Calculations on MnFeB8 (P2/m) with r²SCAN+SOC yield a calculated band-gap energy of 0.00 eV.

Calculations on Li2ScNpTe4 (P2/m) with r²SCAN+rVV10 yield a density of states effective mass for electrons of 0.53 m_0, a conduction-band effective DOS at room temperature of 9.7e+18 cm^-3, an energy separation to the next conduction band of the same spin of 0.03 eV, an energy of the opposite-spin conduction band minimum above the CBM of 0.20 eV, an effective mass of holes of 0.48 m_0 and a m*_DOS,h of 0.65 m_0.

Calculations on hexagonal WC(10-10) grown on orthorhombic LiC(101) with r²SCAN+rVV10 yield a shortest distance across the interface of 2.46 angstrom and an interfacial dipole shift of 0.539 eV.

With r²SCAN+rVV10 with HSE06 band edges, we obtain for a Zr self-interstitial (Zr_i) in 1T-zirconium disulphide (under the most favorable growth conditions for the defect) a ΔEf(q = +4) with the Fermi energy at the VBM of -4.31 eV and a ΔEf(q = +3) with the Fermi energy at the VBM of -3.15 eV.

Calculations on Mn1 O4 Sn1 Zn1 (P4122) (for T = 600 K) with r²SCAN+U yield a phonon thermal conductivity in the a direction inside one 100 nm grain of 2.3 W m⁻¹ K⁻¹, a b-axis lattice thermal conductivity of a single 100 nm grain of 2.3 W m⁻¹ K⁻¹ and an intragranular κ_lat along the c axis (grain size 100 nm) of 2.5 W m⁻¹ K⁻¹.

With r²SCAN, we obtain for Ge3 Ni1 Pr1 (Cmmm) an electron-phonon interaction constant λel-ph of 0.43, a share of the total EPC constant due to the three lowest-frequency phonon branches of 25 %, a superconducting Tc without 4f moments of 0.42 K, an anisotropic superconducting Tc neglecting 4f magnetic moments of 0.75 K, a critical temperature Tc from McMillan's formula with 4f magnetism ignored of 0.47 K and an Allen–Dynes Tc neglecting 4f magnetic moments of 0.48 K.

With r²SCAN with HSE06 band edges, we obtain for Ge substituting for Sb (Ge_Sb) in Ir1 Sb2 (P21/c) (site 4e, (x, y, z) = (0.16, 0.64, 0.32), μ limit with the lowest defect E_form) a ΔEf(q = 0) with the Fermi energy at the VBM of 0.51 eV and a ΔEf(q = -1) with the Fermi energy at the VBM of 0.51 eV.

With r²SCAN, we obtain for Ca8 Fe1 Ge1 (P4/nmm) an E_form of -0.11 eV per atom.